With r2SCAN meta-GGA, we obtain for Ca2PF (space group R-3m) a cell volume (hexagonal axes) of 250.4 Å³, a number of formula units Z of 3 and a volume per atom of 20.87 Å³.

With RPBE, we obtain for ordered In0.4Al0.6Sb (space group R3m) a unit cell volume (hexagonal axes) of 1006 Å³ and a number of atoms in the cell of 30.

Calculations on Nb2SeO6 (space group Immm) with r²SCAN+rVV10 yield a unit cell volume (Z = 2) of 301.9 Å³ and a volume per atom of 16.77 Å³.

With DFT (PBEsol), we obtain for Li5TaO5 (space group C2/m) a volume of the conventional unit cell (Z = 2) of 216.8 Å³ and a volume per atom of 9.856 Å³.

Calculations on TaNi (space group P4/nmm) with HSE06 hybrid DFT yield a volume of the unit cell (Z = 2) of 56.93 Å³ and a volume per atom of 14.23 Å³.

Calculations on potassium sulfhydrate (KHS) (space group Cmcm) with r²SCAN-L yield a unit cell volume of 266.6 Å³ and a number of atoms in the cell of 12.

Calculations on Rb5Li6B11O22 (space group C2) with PBE0 yield a volume of the unit cell (88 atoms) of 1101 Å³.

Calculations on Hf2NaK3O6 (space group C2/m) with r2SCAN meta-GGA yield a volume of the conventional unit cell of 344.4 Å³ and a number of formula units Z of 2.

Calculations on Sc5Se2S6 (space group P4_332) with r²SCAN+rVV10 yield a unit cell volume (52 atoms) of 1133 Å³ and a volume per atom of 21.79 Å³.

With HISS, we obtain for InAs (space group P63/mmc) a unit cell volume of 91.10 Å³ and a number of atoms in the cell of 4.

With r2SCAN meta-GGA, we obtain for Hg3CdBe3S7 (space group R3m) a conventional cell volume (hexagonal axes) of 864.2 Å³ and a number of atoms in the cell of 42.

Calculations on KAuBr2Cl2 (space group C2/c) with r²SCAN+rVV10 yield a volume of the conventional unit cell (Z = 4) of 682.6 Å³.

Calculations on AlB2-type hafnium diboride with DFT (PBE) yield a cell volume (3 atoms) of 29.97 Å³.

Calculations on ordered In0.5Al0.5Se (space group C2/c) with r²SCAN+rVV10 yield a unit cell volume of 418.4 Å³ and a number of atoms in the cell of 16.

Calculations on HgCd3SeS3 (space group P1) with r2SCAN meta-GGA yield a unit cell volume (16 atoms) of 423.4 Å³.

With r2SCAN meta-GGA, we obtain for Rh3ScSi2 (space group P6/mmm) a unit cell volume (Z = 1) of 91.80 Å³.